Calculated properties

- NbSn2S6 (R-3): rVV10 lowest optical phonon at the zone centre (negative if imaginary) -102.6 cm⁻¹
- Cu2GaAlSe2S2 (C2), electrons: HSE06 with spin–orbit coupling highest power factor over relaxation time (300 K) 1.7 ×10¹⁰ W/(m K² s), highest power factor over relaxation time (600 K) 6.2 ×10¹⁰ W/(m K² s), highest power factor over relaxation time (900 K) 16 ×10¹⁰ W/(m K² s)
- CuI2Cl (P21/m): r²SCAN+rVV10 exfoliation energy without relaxing the layer 34.1 meV/Å², layer spacing in the crystal 4.90 Å, shortest contact between layers 3.14 Å
- HfSi on Cd2SeTe(110): r²SCAN with HSE06 band edges (remark: this method failed a lab check: a barrier's change between two contacts on one III–V crystal; this method failed a lab check: a barrier's change between two nitrides or other such compounds on Si or Ge) electron barrier -0.271 eV, hole barrier 1.37 eV